First-principles data

[r2SCAN+rVV10] Rb2SnI2Cl2 (I4/mmm): total magnetic moment = 0.00 μB/formula unit